{"compound": "VAuCl6", "space_group": "P-1, No. 2", "method": "r2SCAN+rVV10", "total magnetic moment per formula unit [μB]": 0.00}
{"compound": "CeOF2", "space_group": "P63/mmc, No. 194", "method": "r2SCAN+rVV10", "total magnetic moment per formula unit [μB]": 0.00}
{"compound": "Cu5Cr", "space_group": "Cmmm, No. 65", "method": "r2SCAN+rVV10", "remark": "another spin order may be lower", "total magnetic moment per formula unit [μB]": 4.00}
{"compound": "AlZrMn2", "space_group": "Fm-3m, No. 225", "method": "DFT-r2SCAN", "total magnetic moment per formula unit [μB]": 5.67}